Calculated properties

Calculations on Se2Te4V3 in P3m1, #156 with rVV10 yield a conventional cell volume (Z = 1) of 227.8 Å³ and a volume per atom of 25.31 Å³.
With DFT (PBEsol), we obtain for Mo2NbO6 in P4_2/mnm, #136 a volume of the unit cell (Z = 2) of 201.4 Å³ and a volume per atom of 11.19 Å³.
Calculations on SrSn3Ti4O12 in Amm2 with PET-OMat-S (machine-learned potential) yield a unit cell volume (40 atoms) of 564.3 Å³.
Calculations on C2In2Nb3Zr in P3m1, #156 with DFT (r2SCAN) yield a unit-cell volume (8 atoms) of 130.9 Å³.
Calculations on Pb4SnTe5 in Immm, #71 with PET-OMat-S (machine-learned potential) yield a unit cell volume of 699.9 Å³ and a number of atoms in the cell of 20.
Calculations on LaZr2Sn in Cmcm with WC yield a volume of the unit cell (Z = 4) of 429.7 Å³ and a volume per atom of 26.86 Å³.
Calculations on PNO in Cc with PET-MAD-S 1.6 (machine-learned potential) yield a cell volume V (Z = 4) of 151.0 Å³.
Calculations on Ge2MnO6Sr in C2/c, #15 with hybrid DFT (HSE06) yield a unit-cell volume (Z = 4) of 526.0 Å³ and a volume per atom of 13.15 Å³.
Calculations on BSbO4 in I41/amd with DFT (LDA) yield a unit cell volume of 219.8 Å³, a number of atoms in the cell of 24 and a volume per atom of 9.159 Å³.
Calculations on ClIZr in P2_1/m, #11 with HSE06+D3 yield a unit-cell volume (Z = 2) of 152.4 Å³ and a volume per atom of 25.40 Å³.
With rVV10, we obtain for C16H8F6O6S2 in P-1, #2 a unit cell volume (Z = 1) of 422.8 Å³ and a volume per atom of 11.13 Å³.
Calculations on wurtzite CdSe in P6_3mc, #186 with PBEsol+D3 yield a unit cell volume (Z = 2) of 110.3 Å³ and a volume per atom of 27.57 Å³.
With PET-MAD-S 1.6+D3(BJ) (machine-learned potential), we obtain for In4S2SeTe in P3m1, #156 a cell volume V of 231.7 Å³ and a number of atoms in the cell of 8.
Calculations on AlHf3N2 in P6_3/mmc, #194 with DFT (r2SCAN) yield a conventional cell volume (Z = 2) of 170.9 Å³.
With r2SCAN+rVV10, we obtain for C6H16Cu2N2O12 in P-1, #2 a volume of the unit cell of 329.8 Å³ and a number of atoms in the cell of 38.
Calculations on YbSi in Cmcm with DFT (PBEsol) yield a cell volume V (Z = 4) of 178.6 Å³.
Calculations on FeGdSi in P4/nmm, #129 with DFT (PBEsol) yield a unit cell volume of 104.4 Å³ and a number of formula units Z of 2.
With DFT (r2SCAN), we obtain for hexagonal Br3CdCs a unit cell volume of 352.2 Å³ and a number of formula units Z of 2.
Calculations on NiO in I-4m2 with DFT (PBE) (remark: not the ground state) yield a unit-cell volume (4 atoms) of 44.10 Å³.
With DFT (PBEsol), we obtain for In2O3 in Fdd2, #43 a conventional cell volume (Z = 8) of 490.2 Å³.
Calculations on paracostibite CoSSb with DFT (r2SCAN) yield a volume of the conventional unit cell of 403.2 Å³, a number of formula units Z of 8 and a volume per atom of 16.80 Å³.
Calculations on Cu2Ir2Pd in C2/m, #12 with DFT (r2SCAN) yield a unit cell volume (10 atoms) of 134.3 Å³.
Calculations on ordered AlAs0.5P0.5 in P3m1, #156 with DFT (LDA) yield a cell volume V of 170.3 Å³ and a number of atoms in the cell of 8.
With MACE-MPA-0 (machine-learned potential), we obtain for LaYCu4O8 in I-4 a volume of the unit cell (28 atoms) of 329.1 Å³ and a volume per atom of 11.75 Å³.